Simulation summary

r2SCAN+rVV10 run on Cs3LaPu2Se6 [C2/m] finished: volume = 34.4 Å³ per atom